DFT results

DFT (r2SCAN) run on ScAlO3 perovskite [Pnma] finished: total spin moment = 0.00 μB per formula unit
DFT (r2SCAN) run on tetragonal SrCu₂Ga₂ [I4/mmm, #139] finished: total spin moment = 0.00 μB per formula unit
DFT-PBE run on C15 ZrFe2 [Fd-3m] finished: total spin moment = 2.99 μB per formula unit
hybrid DFT (HSE06) run on Ca2PtH2 [I4/mmm] finished: total spin moment = 0.00 μB per formula unit